Simulation summary

monolayer ZrSe2 on Co(10-10) | r2SCAN+rVV10 with HSE06 band edges (remark: this method failed a lab check: a barrier's change between two contacts, against spectra) | n-SBH: 0.307 eV | p-SBH: 0.736 eV
YGe (001) [Cmcm] contact on MoS₂ (0001) [R3m] | r2SCAN+rVV10 with HSE06 band edges (remark: this method failed a lab check: a barrier's change between two metals on one substrate) | n-SBH: 0.36 eV | p-SBH: 1.05 eV